Simulation summary

According to r²SCAN with HSE06 band edges, a N-on-As antisite (NAs) in AsMg₂N₃ (Cmc2₁) has a unpaired electrons (charge +4) of 0.00, a unpaired electrons (charge +3) of 1, a unpaired electrons (charge +2) of 0.00, a unpaired electrons (charge +1) of 1, a unpaired electrons (charge 0) of 0.00 and a unpaired electrons (charge -1) of 1. At the SevenNet-0 (machine-learned potential) level, Ca₂NO₃Ta (Cmcm) (remark: without LO-TO splitting) shows a highest zone-center phonon of 869 cm⁻¹. According to HSE, C₆H₁₀N₁₈O₂ (P-1) has a computed band gap of 3.98 eV. According to r²SCAN+U shifted to the HSE06 gap, strontium manganese oxide (Sr₇Mn₇O₂₀) (P2/m) has a computed onset above band gap of 0.21 eV, an onset of direct absorption at 10 per μm of 2.09 eV and an efficiency of an ideal solar cell 0.5 μm thick by direct absorption of 19.6 %.